Computed values

Task: estimate the r2SCAN result for ZrGa₆Al [Cmmm].
Answer: cell volume per atom 17.6 Å³ per atom

Task: estimate the r²SCAN+rVV10 result for CsHoCdTe₃ [Cmcm].
Answer: C44 9.2 GPa, C55 18.5 GPa and C66 14.9 GPa

Q: What does r²SCAN+U give for AcNpHfO₆ [P3̄1c]?
A: The n(Np 5f) per atom summed over filled states is 3.6, the occupied Np 5f band center relative to the valence band maximum is -1.66 eV, the n(Hf 5d) per atom summed over filled states is 1.7, the occupied Hf 5d band center relative to the valence band maximum is -3.95 eV, the n(O 2p) per atom summed over filled states is 4.7 and the occupied O 2p band center relative to the valence band maximum is -3.11 eV.

Q: What does r²SCAN+SOC give for holes in BaTa2N4 [Cc]?
A: The thermopower S with 1e+18 carriers/cm³ at 900 K is 784 μV K⁻¹, the thermopower S with 1e+19 carriers/cm³ at 900 K is 586 μV K⁻¹, the thermopower S with 1e+20 carriers/cm³ at 900 K is 388 μV K⁻¹ and the thermopower S with 1e+21 carriers/cm³ at 900 K is 193 μV K⁻¹.

Q: What does r2SCAN give for Ta₄Co₅As₅ [I4̄]?
A: The ab-plane effective electron mass is 1.8 m_0 and the electron effective mass along [001] is 1.5 m_0.

Task: estimate the HSE06 result for interstitial Zr in HfZrO4 [P21] (remark: further charges may be stable).
Answer: (3+/2+) CTL above the VBM 3.84 eV, (3+/2+) CTL below the CBM 1.90 eV, (2+/+) CTL above the VBM 3.84 eV and (2+/+) CTL below the CBM 1.90 eV

Q: What does HSE06 give for MgBeSi₂N₄ [I4̄]?
A: The calculated min. direct gap is 4.82 eV.

Task: estimate the r²SCAN+SOC result for n-type carriers in HgGeTe [P3m1] (remark: The undoped crystal's own electrons and holes change the coefficient by 10 μV/K or more up to 10²¹ per cm³ at 300 K, up to 10²¹ at 600 K and up to 10²¹ at 900 K, and the second set's often at heavier doping and lower temperature too. Those values hang on the overlap, and on giving electrons and holes the same relaxation time. r2SCAN can close a real gap. HSE06 gives these bands no gap).
Answer: thermopower S with 1e+18 carriers/cm³ at 900 K -15 μV K⁻¹, thermopower S with 1e+19 carriers/cm³ at 900 K -15 μV K⁻¹, thermopower S with 1e+20 carriers/cm³ at 900 K -15 μV K⁻¹ and thermopower S with 1e+21 carriers/cm³ at 900 K -15 μV K⁻¹